compound, symmetry, theory, bulk modulus B [GPa]
orthorhombic Nb₈Pd, Fmmm, DFT-PBEsol, 191